First-principles data

| Crystal | Space group | Case | Functional | Remark | Result |
|---|---|---|---|---|---|
| X1-Lu2SiO5 | - | - | r2SCAN | - | Lu 5d electron count per atom (filled states) 1.2; occupied Lu 5d band center relative to the valence band maximum -2.88 eV; Lu 4f electron count per atom (filled states) 14; occupied Lu 4f band center relative to the valence band maximum -1.65 eV; Si 3p electron count per atom (filled states) 0.9; occupied Si 3p band center relative to the valence band maximum -4.05 eV |
| Tl2PbBr4 | C2/m | -1.2% [100] uniaxial strain | PBEsol | - | calculated Eg (direct) 1.752 eV |
| a-Sn0.8In0.12W0.08O2.02 | - | - | r2SCAN+rVV10 | a learned potential made the glass; this method failed its lab check; its conductivities tend to be low | Allen-Feldman thermal conductivity at 100 K 0.414 W/(m·K); Allen-Feldman thermal conductivity at 150 K 0.555 W/(m·K); Allen-Feldman thermal conductivity at 200 K 0.653 W/(m·K); Allen-Feldman thermal conductivity at 250 K 0.723 W/(m·K); Allen-Feldman thermal conductivity at 400 K 0.833 W/(m·K); Allen-Feldman thermal conductivity at 500 K 0.866 W/(m·K) |
| NbFeAl2 | P4/mmm | - | r2SCAN with spin–orbit coupling | - | orbital magnetic moment of niobium with spins along c -0.005 μ_B; local orbital moment on Nb for spin quantisation along the a axis -0.003 μ_B |
| TiRh6Ge | P4/mmm | - | r2SCAN | - | E_f -0.48 eV atom⁻¹ |
| K2PbF2I4 | I4/mmm | - | r2SCAN | - | calculated energy gap 0.51 eV |
| La4PtAl | P2_1/m | - | r2SCAN | - | La 5d electron count per atom (filled states) 2.3; centroid of the occupied La 5d PDOS (EF = 0) -1.58 eV; La 4f electron count per atom (filled states) 0.2; centroid of the occupied La 4f PDOS (EF = 0) -1.42 eV; Pt 5d electron count per atom (filled states) 8.9; centroid of the occupied Pt 5d PDOS (EF = 0) -3.48 eV |
| CuAuF4 | I4/mcm | - | HSE06 | - | calculated energy gap 0.13 eV |